DFT results

Formula  Symmetry  System  Method  Remark  Result  measured
Ba2Cu2Ga  Immm  -  r²SCAN  -  states at the Fermi level per eV per atom of its element (Ba 5d) 0.92; states at the Fermi level per eV per atom of its element (Cu 3d) 0.12; states at the Fermi level per eV per atom of its element (Ga 4s) 0.029; states at the Fermi level per eV per atom of its element (Ga 4p) 1.10  -
BaY4Si5O17  P2_1/m  -  r²SCAN  -  field gradient Vzz (Ba) 9.37 ×10²¹ V/m²; field gradient's asymmetry (Ba) 0.37; quadrupole coupling size (Ba) 53.5 MHz; highest NQR line (Ba) 27.4 MHz  -
film of rhombohedral TlSbTe2(0001) on orthorhombic Ag3PS4(010)  -  -  r²SCAN+rVV10  -  work of separation 0.33 J/m²; shortest distance across 3.02 Å; interface dipole -0.68 eV  -
ZrPbS3Se  Cmc2_1  -  rVV10  -  mean electron effective mass 0.63 electron masses  -
KVNiAs2  I-4m2  -  r²SCAN  -  electrons per atom (filled shells, K 3p) 6.0; band centre from the valence band top (filled shells, K 3p) -14.71 eV; electrons per atom (filled shells, V 3d) 3.9; band centre from the valence band top (filled shells, V 3d) -1.99 eV; electrons per atom (filled shells, Ni 3d) 8.9; band centre from the valence band top (filled shells, Ni 3d) -1.79 eV  -
CsGaAsH  P3m1  -  HSE06  -  computed band gap 1.74 eV  -
CaBi  P6_3/mmc  -  r²SCAN+rVV10  -  mean Bader charge (Ca) 1.40 e; mean Bader charge (Bi) -1.40 e  -
NaLa(CO3)2  Pmc2_1  at 300 K  r²SCAN  -  frequency below which heat is carried in 100 nm grains (50%) 60 cm-1; frequency below which heat is carried in 100 nm grains (90%) 179 cm-1  -
PrRuGe  P4/nmm  -  r²SCAN  -  resistivity at 300 K (a) 67 μΩ cm; resistivity at 300 K (c) 52 μΩ cm  -
ZnInON  Pca2_1  -  r²SCAN  -  energy above hull 33 meV/atom; cohesive energy 3.71 eV/atom; density 6.38 g/cm³  -
K3Ti2NbO8  P-3m1  -  r²SCAN shifted to the HSE06 gap  -  onset of direct absorption at 1 per μm 4.28 eV; computed onset above band gap 0.18 eV; onset of direct absorption at 10 per μm 4.88 eV; direct absorption at 589 nm 0.00 per μm; efficiency of an ideal solar cell 0.5 μm thick by direct absorption 0.0 %  -
BaNi2SnSb  P4/nmm  -  HSE12  -  density of states within about 0.4 eV of the Fermi level 0.402 states/eV per atom  -
film of orthorhombic CoAsS(010) on cubic AlP(110), coincidence cell 2  -  -  r²SCAN+rVV10  -  work of separation 0.913 J/m²; shortest distance across 2.15 Å; interface dipole 0.0920 eV  -
Mg4TeSe2S  P-4m2  N atom occupying a S lattice site  r²SCAN+rVV10 with HSE06 band edges  further charges may be stable  zero phonon line (electron capture at charge 0) 2.25 eV; relaxation energy (electron capture at charge 0) 0.66 eV; mean phonon energy (electron capture at charge 0) 38 meV; lower bound on the Huang Rhys factor (electron capture at charge 0) 17.4; classical barrier to nonradiative capture (electron capture at charge 0) 0.96 eV; emission peak if radiative (electron capture at charge 0) 1.59 eV  -
GdPS  Pnma  -  r²SCAN  -  energy above hull 0.0 meV/atom; cohesive energy 5.24 eV/atom; density 5.93 g/cm³  density = 6.03 g/cm³ (single crystal, X-ray density, X-ray diffraction)
Y4InN2S  P-6m2  -  r²SCAN  -  permittivity at 633 nm (ε1) 4.1; permittivity at 633 nm (ε2) 7.7  -